DFT results

| crystal | space group | case | theory | result |
|---|---|---|---|---|
| protactinium neptunium nitride (Pa6NpN12) | R-3, #148 | at 600 K | r2SCAN | phonon frequency at which cumulative κ_lat reaches 50% of the total 58 cm^-1; phonon frequency at which cumulative κ_lat reaches 90% of the total 142 cm^-1 |
| Mg5VO6 | C2/m | at 300 K | r2SCAN+U | phonon frequency at which cumulative κ_lat reaches 50% of the total 141 cm^-1; phonon frequency at which cumulative κ_lat reaches 90% of the total 322 cm^-1 |
| La2 O9 Si3 | P6_3/m, #176 | at 300 K | r2SCAN | phonon frequency at which cumulative κ_lat reaches 50% of the total 56 cm^-1; phonon frequency at which cumulative κ_lat reaches 90% of the total 316 cm^-1 |
| dysprosium gallium oxide (Dy3GaO6) | Cmc2_1, #36 | at 300 K | r2SCAN | phonon frequency at which cumulative κ_lat reaches 50% of the total 53 cm^-1; phonon frequency at which cumulative κ_lat reaches 90% of the total 138 cm^-1 |
| erbium(III) chloride | C2/m, #12 | at 300 K | r2SCAN+rVV10 | phonon frequency at which cumulative κ_lat reaches 50% of the total 29 cm^-1; phonon frequency at which cumulative κ_lat reaches 90% of the total 98 cm^-1 |
| strontium copper oxide (SrCu2O3) | Cmmm, #65 | at 300 K | r2SCAN | phonon frequency at which cumulative κ_lat reaches 50% of the total 76 cm^-1; phonon frequency at which cumulative κ_lat reaches 90% of the total 243 cm^-1 |
| pseudocubic cadmium indium selenide | - | at 600 K | r2SCAN+rVV10 | phonon frequency at which cumulative κ_lat reaches 50% of the total 33 cm^-1; phonon frequency at which cumulative κ_lat reaches 90% of the total 67 cm^-1 |
| germanium oxide | I-4m2, #119 | at 600 K | r2SCAN | phonon frequency at which cumulative κ_lat reaches 50% of the total 62 cm^-1 |
| niobium triselenide | P2_1/m, #11 | at 300 K | r2SCAN+rVV10 | phonon frequency at which cumulative κ_lat reaches 50% of the total 38 cm^-1; phonon frequency at which cumulative κ_lat reaches 90% of the total 132 cm^-1 |
| ytterbium oxysulfide | P-3m1, #164 | at 300 K | r2SCAN | phonon frequency at which cumulative κ_lat reaches 50% of the total 68 cm^-1; phonon frequency at which cumulative κ_lat reaches 90% of the total 132 cm^-1 |
| calcium lanthanum platinum oxide (CaLa2PtO6) | P2_1/c, #14 | at 600 K | r2SCAN | phonon frequency at which cumulative κ_lat reaches 50% of the total 49 cm^-1; phonon frequency at which cumulative κ_lat reaches 90% of the total 147 cm^-1 |
| MgGeB2O6 | C2/c | at 300 K | r2SCAN | phonon frequency at which cumulative κ_lat reaches 50% of the total 88 cm^-1; phonon frequency at which cumulative κ_lat reaches 90% of the total 232 cm^-1 |
| Al1 Ga1 Mg1 Se2 Te2 | C2, #5 | at 600 K | r2SCAN+rVV10 | phonon frequency at which cumulative κ_lat reaches 50% of the total 35 cm^-1; phonon frequency at which cumulative κ_lat reaches 90% of the total 80 cm^-1 |
| yttrium ruthenium oxide (Y6RuO12) | R-3, #148 | at 300 K | r2SCAN | phonon frequency at which cumulative κ_lat reaches 50% of the total 59 cm^-1; phonon frequency at which cumulative κ_lat reaches 90% of the total 180 cm^-1 |
| KBiGeS4 | P21/c | at 300 K | r2SCAN+rVV10 | phonon frequency at which cumulative κ_lat reaches 50% of the total 25 cm^-1; phonon frequency at which cumulative κ_lat reaches 90% of the total 127 cm^-1 |
| HgAl2S4 | Fd-3m | at 300 K | r2SCAN | phonon frequency at which cumulative κ_lat reaches 50% of the total 53 cm^-1; phonon frequency at which cumulative κ_lat reaches 90% of the total 226 cm^-1 |
| double perovskite Ca2ScNbO6 | - | at 300 K | r2SCAN | phonon frequency at which cumulative κ_lat reaches 50% of the total 85 cm^-1; phonon frequency at which cumulative κ_lat reaches 90% of the total 263 cm^-1 |
| Cu3MgScSe4 | P-43m | at 300 K | r2SCAN | phonon frequency at which cumulative κ_lat reaches 50% of the total 24 cm^-1; phonon frequency at which cumulative κ_lat reaches 90% of the total 80 cm^-1 |
| gallium chromium sulfide (GaCrS3) | Pnma, #62 | at 600 K | r2SCAN | phonon frequency at which cumulative κ_lat reaches 50% of the total 53 cm^-1; phonon frequency at which cumulative κ_lat reaches 90% of the total 131 cm^-1 |
| BaSr3Si2 | Pmc21 | at 300 K | r2SCAN | phonon frequency at which cumulative κ_lat reaches 50% of the total 34 cm^-1; phonon frequency at which cumulative κ_lat reaches 90% of the total 111 cm^-1 |
| manganese thiophosphate | P-31m, #162 | at 300 K | r2SCAN+rVV10 | phonon frequency at which cumulative κ_lat reaches 50% of the total 43 cm^-1; phonon frequency at which cumulative κ_lat reaches 90% of the total 96 cm^-1 |
| Ag1 Cr1 O6 Te1 | Cc, #9 | at 600 K | r2SCAN | phonon frequency at which cumulative κ_lat reaches 50% of the total 62 cm^-1; phonon frequency at which cumulative κ_lat reaches 90% of the total 177 cm^-1 |
| CsCl-type PdCu | - | at 300 K | r2SCAN | phonon frequency at which cumulative κ_lat reaches 50% of the total 79 cm^-1; phonon frequency at which cumulative κ_lat reaches 90% of the total 179 cm^-1 |
| Ba1 O10 Si3 Y2 | P2_1/m, #11 | at 600 K | r2SCAN | phonon frequency at which cumulative κ_lat reaches 50% of the total 54 cm^-1; phonon frequency at which cumulative κ_lat reaches 90% of the total 324 cm^-1 |